Computed values

Bi25FeO40 (P23) by r2SCAN+U → magnetic moment at the Fe site 3.77 μ_B
C8H8EuNO9 (P-1) by r2SCAN+rVV10 → magnetic moment at the Eu site 5.98 μ_B
Ta2CrRu5B2 (P4/mbm) by DFT-r2SCAN → magnetic moment at the Ta site -0.03 μ_B, magnetic moment at the Cr site 2.13 μ_B
Cs3MnBr7 (P4/mbm, #127) by r2SCAN+U+rVV10 → magnetic moment at the Mn site 3.55 μ_B